Computed values

HISS predicts that KNa2Au3SbP (R3m) has a cell volume V (hexagonal axes) of 611.0 Å³ and a number of formula units Z of 3.
PET-OMat-S (machine-learned potential) predicts that In2BP2Sb (P3m1) has a cell volume V of 140.6 Å³, a number of formula units Z of 1 and a volume per atom of 23.43 Å³.
MACE-MPA-0 (machine-learned potential) gives monoclinic NiNbO4 (C2/m, #12) a cell volume V of 303.6 Å³ and a number of formula units Z of 4.
rVV10 predicts that WMoSe4 (P-6m2) has a cell volume V of 128.8 Å³ and a number of formula units Z of 1.
r²SCAN+rVV10 predicts that triclinic C20H26CdN4O12S2 (P-1, #2) has a cell volume V (65 atoms) of 593.5 Å³ and a volume per atom of 9.130 Å³.
DFT-PBEsol gives thortveitite-type In2Si2O7 a cell volume V of 265.7 Å³ and a number of formula units Z of 2.
rev-vdW-DF2 gives YCl (R-3m) a cell volume V (hexagonal axes, Z = 6) of 330.0 Å³.
DFT (r2SCAN) predicts that orthorhombic Sr3MgPt3 (Cmcm, #63) has a cell volume V (Z = 4) of 710.9 Å³.
DFT (r2SCAN) gives orthorhombic CsCo2(PO4)2 (I222, #23) a cell volume V (52 atoms) of 1024 Å³.
DFT-PBEsol predicts that tetragonal AcRhAsO (P4/nmm, #129) has a cell volume V (8 atoms) of 151.2 Å³ and a volume per atom of 18.90 Å³.
DFT (r2SCAN) gives monoclinic Ca2Pd2Pt (C2/c, #15) a cell volume V of 410.4 Å³ and a number of formula units Z of 4.
HSE06+D3 gives hexagonal CsTlO2 (P63/mmc, #194) a cell volume V of 139.0 Å³ and a number of formula units Z of 2.